Computed values

* SrB2O3(OH)2 in P2_1: r2SCAN, with the LDA for the positron bulk positron lifetime 165 ps